Calculated properties

When KPd2Pb [P63/mmc] (start: r²SCAN) is calculated with G₀W₀@r2SCAN, the G0W0 electron lifetime at 2 eV is 5.3 fs, the hot-electron inelastic mean free path at 2 eV calculated with G0W0 is 4.0 nm, the quasihole lifetime at 2 eV from one-shot GW is 9.1 fs, the hole IMFP at 2 eV (G0W0) is 1.0 nm and the hot-electron inelastic mean free path at 5 eV calculated with G0W0 is 0.9 nm.

We ran G₀W₀@r2SCAN on MgTi3N4 [Pm-3m] and found that its G0W0 electron lifetime at 2 eV is 3.0 fs, its hot-electron inelastic mean free path at 2 eV calculated with G0W0 is 0.6 nm, its hot-electron inelastic mean free path at 5 eV calculated with G0W0 is 0.5 nm, its quasihole lifetime at 2 eV from one-shot GW is 10.4 fs and its hole IMFP at 2 eV (G0W0) is 4.0 nm.

We ran G₀W₀@r2SCAN on H3NiSc [Cmcm, orthorhombic] (start: r²SCAN) and found that its G0W0 electron lifetime at 2 eV is 5.1 fs, its hot-electron inelastic mean free path at 2 eV calculated with G0W0 is 1.3 nm, its quasihole lifetime at 2 eV from one-shot GW is 4.3 fs, its hole IMFP at 2 eV (G0W0) is 0.5 nm and its hot-electron inelastic mean free path at 5 eV calculated with G0W0 is 0.3 nm.